CaRhGa3 (I4mm) | r2SCAN | resistivity times mean free path along worst axis: 12.5 ×10⁻¹⁶ Ω m²
Pd2CuSn4 (R-3m, rhombohedral) | optB88-vdW | calculated band gap: 0.00 eV